- La1 Mg8 Zn4 [I4/mmm]: r²SCAN energy above hull 0.0 meV/atom, cohesive energy 1.98 eV/atom, states at Fermi level 0.30 per eV per atom, unenhanced Sommerfeld coefficient 9.2 mJ/(mol K²), density 3.74 g/cm³
- Bi2 Pd5 Se2 [C2/m]: r²SCAN energy above hull 82 meV/atom, cohesive energy 3.60 eV/atom, states at Fermi level 0.39 per eV per atom, unenhanced Sommerfeld coefficient 8.19 mJ/(mol K²), density 9.09 g/cm³, formation energy with spin-orbit coupling -0.219 eV/atom
- Hf2 Sc1 Sn1 [Cmcm], element: Sc: PBEsol, harmonic ratio of the lowest phonon gap's upper edge to its lower (1 if there is no gap) by PBEsol 1, zero-point energy by PBEsol 24.2 meV per atom, vibrational entropy at 298 K by PBEsol 154.4 J/(mol K), mean frequency of Sc's vibrations by PBEsol 168 cm⁻¹, mean force constant of Sc by PBEsol 78 N/m, root-mean-square displacement of Sc along one axis at 0 K by PBEsol 0.0492 Å
- Fe1 Hf2 Nb1 [P-3m1]: PET-OMat, harmonic, at constant volume, on a structure that the potential relaxed and DFT didn't harmonic heat capacity at 298 K by a learned potential 95.6 J/(mol K)
- Al1 Ru2 Sc1 [Fm-3m]: PBEsol+DMFT electronic heat capacity coefficient γ 11.680 mJ/(mol K²)
- FeBC metallic glass (atomic ratio Fe:B:C = 79:16:5): r²SCAN (remark: a learned potential made the glass) vibrational entropy at 300 K 2.96 k_B per atom, zero-point energy 49.6 meV/atom
- La3CdAlS7 [P63]: r²SCAN vibrational entropy (50 K) 43 J/(mol K), vibrational entropy (100 K) 131 J/(mol K), vibrational entropy (200 K) 280 J/(mol K), vibrational entropy (298 K) 385 J/(mol K), vibrational entropy (600 K) 584 J/(mol K), vibrational entropy (1000 K) 736 J/(mol K)
- Al1 Ga2 Hf1 [P4/mmm]: r²SCAN energy above hull 67 meV/atom, cohesive energy 4.29 eV/atom, states at Fermi level 0.38 per eV per atom, unenhanced Sommerfeld coefficient 3.56 mJ/(mol K²), density 8.57 g/cm³, formation energy with spin-orbit coupling -0.377 eV/atom
- Ag2Mn2TaS6 [C2/m]: r²SCAN energy above hull 61 meV/atom, cohesive energy 4.19 eV/atom, states at Fermi level 0.24 per eV per atom, unenhanced Sommerfeld coefficient 6.2 mJ/(mol K²), density 5.51 g/cm³, formation energy with spin-orbit coupling -0.742 eV/atom
- Rh3Sn2Sb2 [P21/c]: r²SCAN energy above hull 80 meV/atom, cohesive energy 4.42 eV/atom, states at Fermi level 0.44 per eV per atom, unenhanced Sommerfeld coefficient 7.35 mJ/(mol K²), density 8.95 g/cm³, formation energy with spin-orbit coupling -0.429 eV/atom
- CoFeSiB metallic glass (atomic ratio Co:Fe:Si:B = 60:19:5:16): r²SCAN (remark: a learned potential made the glass) vibrational entropy at 300 K 3.05 k_B per atom, zero-point energy 47.2 meV/atom
- Cr1 Mg2 O8 S1 [Amm2]: r²SCAN mean linear thermal expansion coefficient at 300 K 11.78 10⁻⁶/K, mean Grüneisen parameter at 300 K 1.003, heat capacity at constant pressure at 300 K 202.1 J/(mol K), entropy at 298.15 K 188.2 J/(mol K)
- Mg1 Pd2 Y2 [Immm]: r²SCAN energy above hull 36 meV/atom, cohesive energy 4.37 eV/atom, states at Fermi level 0.62 per eV per atom, unenhanced Sommerfeld coefficient 7.30 mJ/(mol K²), density 6.30 g/cm³
- Al5 O12 Sc3 [Ia-3d]: r²SCAN, quasi-harmonic to first order, at constant pressure, with the electrons' part, if any heat capacity at constant pressure at 300 K by r2SCAN 346 J/(mol K)
- Ba2 Sb1 [Cmcm]: r²SCAN+rVV10 energy above hull 65 meV/atom, cohesive energy 3.47 eV/atom, states at Fermi level 0.28 per eV per atom, unenhanced Sommerfeld coefficient 2.01 mJ/(mol K²), density 4.92 g/cm³, formation energy with spin-orbit coupling -1.059 eV/atom; vs observed: Ba2 Sb1 (La2Sb type, I4/mmm): density = 5.23 g/cm³ (X-ray diffraction)
- Er7 Ni2 Te2 [Imm2]: r²SCAN energy above hull 0.0 meV/atom, states at Fermi level 0.68 per eV per atom, unenhanced Sommerfeld coefficient 17.5 mJ/(mol K²), density 9.19 g/cm³, net moment without 4f moments 0.43 μB per formula unit, formation energy with spin-orbit coupling -0.754 eV/atom
- N5 Ta2 V1 Zr2 [P-6m2], lattice parameters set to Ta2Nb2VN5 values: PBEsol+DMFT electronic heat capacity coefficient γ 10.05 mJ/(mol K²)
- Ru2 Sc1 [Fd-3m]: PBEsol+DMFT electronic heat capacity coefficient γ 9.624 mJ/(mol K²)
- Ge1 La8 Sb5 [I-4]: r²SCAN+rVV10 energy above hull 9 meV/atom, cohesive energy 4.98 eV/atom, states at Fermi level 1.09 per eV per atom, unenhanced Sommerfeld coefficient 36.1 mJ/(mol K²), density 6.67 g/cm³, formation energy with spin-orbit coupling -1.277 eV/atom
- Mg5BiSb2 [Immm]: r²SCAN+rVV10 energy above hull 104 meV/atom, cohesive energy 2.45 eV/atom, states at Fermi level 0.21 per eV per atom, unenhanced Sommerfeld coefficient 4.08 mJ/(mol K²), density 4.74 g/cm³, formation energy with spin-orbit coupling -0.298 eV/atom
- Ge1 Mn1 Nb1 [P-62m]: r²SCAN isochoric heat capacity (50 K) 14.1 J/(mol K), isochoric heat capacity (100 K) 41.4 J/(mol K), isochoric heat capacity (200 K) 63.0 J/(mol K), isochoric heat capacity (298 K) 69.3 J/(mol K), isochoric heat capacity (600 K) 73.5 J/(mol K), isochoric heat capacity (1000 K) 74.4 J/(mol K)
- Ba8 In2 Sr1 [Imm2]: r²SCAN energy above hull 84 meV/atom, cohesive energy 2.26 eV/atom, states at Fermi level 0.71 per eV per atom, unenhanced Sommerfeld coefficient 18.4 mJ/(mol K²), density 4.05 g/cm³
- B2 Ru5 W2 Zn1 [P4/mbm]: r²SCAN energy above hull 0.0 meV/atom, cohesive energy 6.37 eV/atom, states at Fermi level 0.33 per eV per atom, unenhanced Sommerfeld coefficient 7.7 mJ/(mol K²), density 12.91 g/cm³, formation energy with spin-orbit coupling -0.238 eV/atom
- ScGa [Cmcm]: r²SCAN, harmonic ratio of the lowest phonon gap's upper edge to its lower (1 if there is no gap) by r2SCAN 1, zero-point energy by r2SCAN 31.1 meV per atom, vibrational entropy at 298 K by r2SCAN 64.6 J/(mol K)